DFT results

G0W0 from r2SCAN, with spin-orbit coupling where it matters, averaged at 300 K, over all directions predicts that LiBeP (lithium beryllium phosphide) (P4/nmm, No. 129) (start: r²SCAN, carriers: holes) has a direction-averaged hole mass from G0W0 of 0.406 m_e.